Simulation summary

1. elpasolite Rb2KFeF6: MACE-MPA-0+D3(BJ) (machine-learned potential) volume of the unit cell (40 atoms) 716.6 Å³
2. Ti3Fe (Immm): optB88-vdW volume of the unit cell (Z = 2) 117.7 Å³
3. Fe2O3 (Cmc21): r2SCAN+U+rVV10 volume of the unit cell 312.2 Å³, number of formula units Z 4, volume per atom 15.61 Å³
4. LaLuO3 (P3m1): PET-OMAD-S (machine-learned potential) (remark: doubtful: it relaxed to a cell whose proportions differ from the given one's by over 8%) volume of the unit cell 71.38 Å³, number of atoms in the cell 5, volume per atom 14.28 Å³
5. IrNiSb (P4/nmm): HSE06 volume of the unit cell 91.17 Å³, number of formula units Z 2
6. CdMg3S4 (Pmm2): HSE06 volume of the unit cell 186.5 Å³, number of formula units Z 1
7. Cd3HgS4 (Pmn21): PET-OMAD-S (machine-learned potential) volume of the unit cell 398.1 Å³, number of atoms in the cell 16, volume per atom 24.88 Å³
8. Mo2Co3Ni3 (P4mm): SevenNet-0 (machine-learned potential) volume of the unit cell 94.35 Å³, number of formula units Z 1
9. CsMn(CN)3 (Fm-3m): r2SCAN volume of the unit cell 1185 Å³, number of atoms in the cell 64
10. AlGa3Sb3As (Pm): r2SCAN volume of the unit cell 219.0 Å³, number of formula units Z 1, volume per atom 27.38 Å³
11. MgYCo4 (F-43m): HSE06 volume of the unit cell (Z = 4) 370.5 Å³
12. LuScSe2 (P4/mmm): HISS+SOC volume of the unit cell 84.53 Å³, number of atoms in the cell 4